## PrGa2Al2 (I4/mmm, #139)
r²SCAN results
remark: metallic, and in good metals electrons carry most of the heat
bulk over shear modulus: 2.51
longitudinal sound speed: 4.70 km/s
transverse sound speed: 2.40 km/s
mean sound speed: 2.69 km/s
Debye temperature: 295 K
minimum lattice thermal conductivity: 0.72 W/(m K)

## Sr4GaBi4 (P42/nmc, #137)
r²SCAN+rVV10 results
remark: metallic, and in good metals electrons carry most of the heat
bulk over shear modulus: 2.42
longitudinal sound speed: 2.87 km/s
transverse sound speed: 1.48 km/s
mean sound speed: 1.66 km/s
Debye temperature: 150 K
minimum lattice thermal conductivity: 0.30 W/(m K)

## AuSb2F12 (P-1, #2)
r²SCAN+rVV10 results
bulk over shear modulus: 2.22
longitudinal sound speed: 2.51 km/s
transverse sound speed: 1.33 km/s
mean sound speed: 1.49 km/s
Debye temperature: 184 K
minimum lattice thermal conductivity: 0.50 W/(m K)

## Sc4AgAl3 (Pmmm, #47)
r²SCAN results
remark: metallic, and in good metals electrons carry most of the heat
bulk over shear modulus: 2.05
longitudinal sound speed: 5.91 km/s
transverse sound speed: 3.21 km/s
mean sound speed: 3.58 km/s
Debye temperature: 396 K
minimum lattice thermal conductivity: 0.95 W/(m K)

## LaTa6Sn6 (P6/mmm)
r²SCAN results
remark: metallic, and in good metals electrons carry most of the heat
bulk over shear modulus: 1.54
longitudinal sound speed: 4.73 km/s
transverse sound speed: 2.79 km/s
mean sound speed: 3.09 km/s
Debye temperature: 331 K
minimum lattice thermal conductivity: 0.74 W/(m K)

## CaMg2VF8 (Cmmm, #65)
r²SCAN+U results
bulk over shear modulus: 2.50
longitudinal sound speed: 6.73 km/s
transverse sound speed: 3.44 km/s
mean sound speed: 3.85 km/s
Debye temperature: 495 K
minimum lattice thermal conductivity: 1.4 W/(m K)

## scheelite-type RbIO4
r²SCAN results
bulk over shear modulus: 2.08
longitudinal sound speed: 3.05 km/s
transverse sound speed: 1.65 km/s
mean sound speed: 1.84 km/s
Debye temperature: 205 K
minimum lattice thermal conductivity: 0.50 W/(m K)

## C12H12ClNO3 (P-1, #2)
r²SCAN+rVV10 results
bulk over shear modulus: 2.42
longitudinal sound speed: 3.80 km/s
transverse sound speed: 1.96 km/s
mean sound speed: 2.20 km/s
Debye temperature: 308 K
minimum lattice thermal conductivity: 0.95 W/(m K)

## Zr4Cu3As8 (P-4m2, #115)
r²SCAN results
remark: metallic, and in good metals electrons carry most of the heat
bulk over shear modulus: 2.05
longitudinal sound speed: 5.17 km/s
transverse sound speed: 2.81 km/s
mean sound speed: 3.14 km/s
Debye temperature: 358 K
minimum lattice thermal conductivity: 0.88 W/(m K)

## Zr2Co2Al (Immm)
r²SCAN results
remark: metallic, and in good metals electrons carry most of the heat
bulk over shear modulus: 2.79
longitudinal sound speed: 5.50 km/s
transverse sound speed: 2.71 km/s
mean sound speed: 3.04 km/s
Debye temperature: 360 K
minimum lattice thermal conductivity: 0.96 W/(m K)

## Na3MgMn2O6 (P1, #1)
r²SCAN+U results
bulk over shear modulus: 1.52
longitudinal sound speed: 7.47 km/s
transverse sound speed: 4.42 km/s
mean sound speed: 4.90 km/s
Debye temperature: 670 K
minimum lattice thermal conductivity: 1.9 W/(m K)

## YCu3Si2 (C2/m, #12)
r²SCAN results
remark: metallic, and in good metals electrons carry most of the heat
bulk over shear modulus: 2.04
longitudinal sound speed: 5.78 km/s
transverse sound speed: 3.15 km/s
mean sound speed: 3.51 km/s
Debye temperature: 423 K
minimum lattice thermal conductivity: 1.1 W/(m K)